## RbKAuSb (space group Ama2)
r2SCAN+rVV10 results
electrons per atom (filled shells, Sb 5s): 1.7
band centre from the valence band top (filled shells, Sb 5s): -8.45 eV
electrons per atom (filled shells, Sb 5p): 4.4
band centre from the valence band top (filled shells, Sb 5p): -1.37 eV

## LaMo2SbO9 (space group C2/c)
r²SCAN results
bulk modulus: 42 GPa

## Eu2NiH6 (space group I4/mmm)
r²SCAN results
interband ε2 (0.5 eV): 22
interband ε2 (0.75 eV): 18
interband ε2 (1 eV): 12
interband ε2 (1.25 eV): 3.0
interband ε2 (1.5 eV): 1.1
interband ε2 (2 eV): 1.3

## 3C-Ag(110) deposited on trigonal CaZn2As2(0001)
r2SCAN+rVV10 results
shortest distance across: 2.51 Å
interface dipole: 0.12 eV

## Ba3Pb(SO4)4 (space group Pm)
r²SCAN results
distance to the next valence band: 0.01 eV

## Ag2Sc2TiS6 (space group P-31m)
HSE06+SOC results
undoped Seebeck coefficient (a, 600 K): 292 μV/K
undoped Seebeck coefficient (a, 900 K): 209 μV/K
undoped Seebeck coefficient (c, 600 K): 526 μV/K
undoped Seebeck coefficient (c, 900 K): 577 μV/K

## BaP3 (space group C2/m), at T = 600 K
r²SCAN results
median free path (heat carriers): 16 nm
median speed (heat carriers): 2.3 km/s
median lifetime (heat carriers): 6.1 ps

## Ta3InC (space group Cmcm)
r²SCAN results
volume: 16.0 Å³ per atom

## wolframite-type GaTaO4 (space group P2/c), (001) surface, 7.4 Å film
HSE06 results
surface electron affinity: 3.23 eV

## MgTi4S8 (space group C2/m)
r²SCAN results
remark: metallic, and in good metals electrons carry most of the heat
bulk over shear modulus: 1.51
longitudinal sound speed: 5.80 km/s
transverse sound speed: 3.44 km/s
mean sound speed: 3.81 km/s
Debye temperature: 423 K
minimum lattice thermal conductivity: 0.98 W/(m K)

## NiPd (space group Cmcm)
r²SCAN results
net magnetic moment: 0.56 μB per atom

## TiSi2(001) (Fddd) deposited on trigonal CaMg2As2(10-11)
r2SCAN+rVV10 results
shortest distance across: 2.52 Å
interface dipole: 0.660 eV